r2SCAN with HSE06 band edges gives La replacing Sr in SrMgB2O5 (#14) a no-phonon line energy for hole trapping by the defect in charge state -1 of 5.16 eV, a relaxation energy for hole capture in charge state -1 of 2.22 eV, an average vibrational quantum for hole capture by a center of charge -1 of 93 meV, a lower limit of the Huang-Rhys parameter for hole capture at q = -1 of 23.9, a classical barrier for nonradiative hole capture in charge state -1 of 0.98 eV and an emission peak energy for radiative hole capture in charge state -1 of 2.95 eV.
r2SCAN+rVV10 with HSE06 band edges gives the C vacancy in C18H12Lu2O14 (#2) (site 2i at 0.13 0.45 0.08) (remark: further charges may be stable) a zero-phonon line (ZPL) for electron capture at q = +1 of 3.87 eV, a structural relaxation energy after a defect of charge +1 captures an electron of 0.47 eV, a mean phonon energy ħω for electron capture at q = +1 of 131 meV, a classical barrier for nonradiative electron capture in the +1 charge state of 6.11 eV, an emission peak energy for radiative electron capture in charge state +1 of 3.40 eV and a 300 K emission peak width (FWHM) for capture of a CBM electron by the +1 charge state of 0.59 eV.